Q: What does r2SCAN+U give for Sr4MgV3O12 (space group I4/mmm)?
A: The electron mass (in the ab plane) is 1.8 m_e and the electron mass (along c) is 0.77 m_e.

Q: What does r2SCAN give for β-ErH2 (space group Fm-3m)?
A: The bulk modulus is 93 GPa.

Task: estimate the r2SCAN result for Fe2Co2Al7 (space group C2/m).
Answer: states at the Fermi level per eV per atom of its element (Fe 3d) 0.35, states at the Fermi level per eV per atom of its element (Co 3d) 0.26 and states at the Fermi level per eV per atom of its element (Al 3p) 0.10

Q: What does r2SCAN give for GdV6Sn6 (space group P6/mmm)?
A: The states at the Fermi level is 0.45 per eV per atom.

Task: estimate the PBE0 result for F on O's site next to Mg on Hf's site in HfZrO4 (space group Pc) (an ordered alloy) (remark: the host may rearrange around F_O–Mg_Hf(+1)).
Answer: transition level above valence band (+1/-1) 1.64 eV

Q: What does r2SCAN give for Ge5Se7 (space group C2/m) (+3% [100] uniaxial strain, lateral dimensions fixed)?
A: The mean distance to the nearest neighbour is 2.559 Å, the shortest distance from Ge to its first shell of neighbours is 2.520 Å and the longest distance from Ge to its first shell of neighbours is 3.391 Å.

Q: What does r2SCAN give for Ca3Ag4Al4 (space group I-43m)?
A: The states at the Fermi level is 0.63 per eV per atom.

Task: estimate the r2SCAN+U+rVV10 result for MoO(PO4) (space group P4/n).
Answer: rms displacement at 298 K (Mo, c) 0.073 Å, rms displacement at 298 K (Mo, perpendicular to c) 0.057 Å, rms displacement at 298 K (P, c) 0.078 Å, rms displacement at 298 K (P, perpendicular to c) 0.058 Å, rms displacement at 298 K (O, c) 0.094 Å and rms displacement at 298 K (O, perpendicular to c) 0.085 Å

Q: What does anisotropic Eliashberg theory in r2SCAN give for ScNiCu (space group Cmcm)?
A: The superconducting temperature by anisotropic Eliashberg theory in r2SCAN, with any correction for spin-orbit coupling is 0.0 K.

Q: What does r2SCAN give for Au2InSb (space group Amm2)?
A: The interband ε2 (3 eV) is 11 and the interband ε2 (5 eV) is 4.4.

Task: estimate the evGW0@r2SCAN result for 15R-ZnS.
Answer: calculated smallest direct gap 3.770 eV
When ZnS (zinc blende, F-43m) is measured, the band gap is 3.7 eV.

Q: What does r2SCAN give for MnIrBr6 (space group R-3)?
A: The formation energy is -0.58 eV/atom.

Q: What does HSE06 give for RbKSeS (space group P3m1)?
A: The calculated band gap is 2.03 eV.

Task: estimate the r2SCAN result for LaSc2Co (space group P4/mmm).
Answer: magnetisation 0.034 T and spin polarisation at Fermi level 17 %

Task: estimate the r2SCAN+rVV10 result for P63mc CdBr2(0001) [4H polytype] on P63mc CdS(10-10).
Answer: work of separation 0.253 J/m², shortest distance across 3.27 Å and interface dipole -0.584 eV

Task: estimate the r2SCAN result for Ti2NbC3 (space group Pnma).
Answer: permittivity at 633 nm (ε1) 11 and permittivity at 633 nm (ε2) 10

Q: What does r2SCAN give for YScCu2Sn2 (space group P3m1)?
A: The elastic constant (C11) is 175 GPa, the elastic constant (C12) is 65.1 GPa, the elastic constant (C13) is 47.1 GPa, the elastic constant (C33) is 135 GPa, the elastic constant (C44) is 68.4 GPa and the elastic constant (C14) is 0.8 GPa.

Q: What does r2SCAN give for Mg3RhAu2In3 (space group P-62m)?
A: The unscreened plasma energy of free electrons is 5.14 eV, the least unscreened plasma energy over polarisations is 4.30 eV, the lowest plasmon is 11.44 eV, the plasmonic quality −ε1/ε2 at 633 nm is 0.85, the sunlight absorbed by an opaque piece is 32 % and the daylight through a 10 nm film is 29 %.

Task: estimate the r2SCAN+rVV10 result for SrLaSe2 (space group P4/mmm) (remark: metallic, and in good metals electrons carry most of the heat).
Answer: bulk over shear modulus 1.72, longitudinal sound speed 4.44 km/s, transverse sound speed 2.54 km/s, mean sound speed 2.82 km/s, Debye temperature 274 K and minimum lattice thermal conductivity 0.56 W/(m K)

Q: What does r2SCAN give for 119Sn Mössbauer spectroscopy of HfSn2 (space group Cmcm)?
A: The mean isomer shift against CaSnO3 or SnO2 is 1.97 mm/s.

Q: What does r2SCAN give for Zn2InGa9 (space group P6/mmm)?
A: The electrons per atom (filled shells, Zn 3d) is 9.9, the band centre from the Fermi level (filled shells, Zn 3d) is -8.13 eV, the electrons per atom (filled shells, In 5s) is 1.4, the band centre from the Fermi level (filled shells, In 5s) is -4.09 eV, the electrons per atom (filled shells, In 5p) is 1.4 and the band centre from the Fermi level (filled shells, In 5p) is -3.66 eV.

Task: estimate the r2SCAN+rVV10 result for La3AlS6 (space group Cmc2_1).
Answer: electrons per atom (filled shells, La 5d) 1.7, electrons per atom (filled shells, La 4f) 0.2, band centre from the valence band top (filled shells, La 4f) -1.20 eV, electrons per atom (filled shells, Al 3p) 1.6, electrons per atom (filled shells, S 3p) 4.7 and band centre from the valence band top (filled shells, S 3p) -1.78 eV

Task: estimate the r2SCAN result for TaPd2Ge3 (space group Cmcm).
Answer: volume 16.2 Å³/atom

Task: estimate the r2SCAN+rVV10 result for AgCd2AlTe4 (space group I-42m).
Answer: rms displacement at 298 K (Te, c) 0.131 Å and rms displacement at 298 K (Te, perpendicular to c) 0.128 Å

Q: What does r2SCAN+D3(BJ) give for Ca2ScAuO6 (space group Fm-3m)?
A: The lowest optical phonon at the zone centre (negative if imaginary) is -232.6 cm⁻¹, the mean electronic relative permittivity is 5.229, the long-wavelength refractive index (mean over directions) is 2.287 and the birefringence (extraordinary less ordinary index) is 0.000.

Q: What does HSE06 give for C38H8F20Mo2N2O8 (space group P-1)?
A: The calculated band gap is 1.93 eV.

Q: What does HSE06 give for a cesium vacancy defect in CsSbH2Cl8 (space group P-1) (remark: further charges may be stable)?
A: The transition level above valence band (0/-1) is 0.84 eV and the transition level below conduction band (0/-1) is 2.55 eV.

Q: What does r2SCAN give for double perovskite Sr2InTaO6?
A: The electron Frohlich coupling is 2.46, the electron polaron binding is 172 meV, the electron polaron mass is 1.2 m_e and the mean longitudinal polar phonon is 68 meV.

Q: What does PBEsol give for Sc3Au (space group Cmcm)?
A: The shear modulus is 27 GPa and the Young's modulus is 71 GPa.

Task: estimate the r2SCAN+rVV10 result for Ba2ScAlS5 (space group Cmc2_1) (T = 300 K).
Answer: lattice thermal conductivity 2.7 W/(m K), isotopically pure lattice thermal conductivity 2.7 W/(m K), lattice thermal conductivity in 100 nm grains 1.9 W/(m K), lattice thermal diffusivity 1.8 mm²/s, isochoric heat capacity 1.52 MJ/(m³ K) and heat capacity weighted anharmonic linewidth percent of frequency 1.6

Q: What does r2SCAN give for FeCo5 (space group P-62m)?
A: The reflectance (450 nm) is 68 %, the reflectance (550 nm) is 65 %, the reflectance (633 nm) is 62 % and the reflectance (650 nm) is 61 %.

Task: estimate the r2SCAN result for Sc6SeS5 (space group C2/m).
Answer: mean Bader charge (Sc) 1.62 e, mean Bader charge (Se) -1.45 e and mean Bader charge (S) -1.65 e